First-principles data

formula & symmetry & method & remark & result \\
\hline
Ba$_4$AsPO & Cmcm & HSE06 + SOC & - & undoped conductivity over relaxation time (a, 600 K) 4.4e-05 ×10¹⁸ per Ω m s; undoped conductivity over relaxation time (a, 900 K) 0.0042 ×10¹⁸ per Ω m s; undoped conductivity over relaxation time (b, 600 K) 1.1e-05 ×10¹⁸ per Ω m s; undoped conductivity over relaxation time (b, 900 K) 0.0011 ×10¹⁸ per Ω m s; undoped conductivity over relaxation time (c, 600 K) 4.4e-05 ×10¹⁸ per Ω m s; undoped conductivity over relaxation time (c, 900 K) 0.0042 ×10¹⁸ per Ω m s \\
CuInZrS$_3$ & Cmcm & r2SCAN + SOC & The undoped crystal's own electrons and holes change the coefficient by 10 μV/K or more up to 10¹⁸ per cm³ at 600 K and up to 10¹⁹ at 900 K, and the second set's often at heavier doping and lower temperature too. Those values hang on the gap, and on giving electrons and holes the same relaxation time. r2SCAN usually makes a gap too narrow. HSE06 gives these bands a gap of 1.14 eV & undoped conductivity over relaxation time (a, 600 K) 0.014 ×10¹⁸ per Ω m s; undoped conductivity over relaxation time (a, 900 K) 0.27 ×10¹⁸ per Ω m s; undoped conductivity over relaxation time (b, 600 K) 0.0072 ×10¹⁸ per Ω m s; undoped conductivity over relaxation time (b, 900 K) 0.11 ×10¹⁸ per Ω m s; undoped conductivity over relaxation time (c, 600 K) 0.0084 ×10¹⁸ per Ω m s; undoped conductivity over relaxation time (c, 900 K) 0.14 ×10¹⁸ per Ω m s \\
CaPtSi$_3$ & I4mm & r2SCAN + SOC & The undoped crystal's own electrons and holes change the coefficient by 10 μV/K or more up to 10²¹ per cm³ at 300 K, up to 10²¹ at 600 K and up to 10²¹ at 900 K, and the second set's often at heavier doping and lower temperature too. Those values, of which some even have their sign reversed, hang on the overlap, and on giving electrons and holes the same relaxation time & undoped conductivity over relaxation time (a, 300 K) 450 ×10¹⁸ per Ω m s; undoped conductivity over relaxation time (a, 600 K) 450 ×10¹⁸ per Ω m s; undoped conductivity over relaxation time (a, 900 K) 450 ×10¹⁸ per Ω m s; undoped conductivity over relaxation time (c, 300 K) 350 ×10¹⁸ per Ω m s; undoped conductivity over relaxation time (c, 600 K) 350 ×10¹⁸ per Ω m s; undoped conductivity over relaxation time (c, 900 K) 350 ×10¹⁸ per Ω m s \\
Ag$_5$VS$_4$F$_2$ & Amm2 & HSE06 + SOC & - & undoped conductivity over relaxation time (a, 600 K) 0.00026 ×10¹⁸ per Ω m s; undoped conductivity over relaxation time (a, 900 K) 0.014 ×10¹⁸ per Ω m s; undoped conductivity over relaxation time (b, 600 K) 0.00026 ×10¹⁸ per Ω m s; undoped conductivity over relaxation time (b, 900 K) 0.018 ×10¹⁸ per Ω m s; undoped conductivity over relaxation time (c, 600 K) 0.00023 ×10¹⁸ per Ω m s; undoped conductivity over relaxation time (c, 900 K) 0.015 ×10¹⁸ per Ω m s \\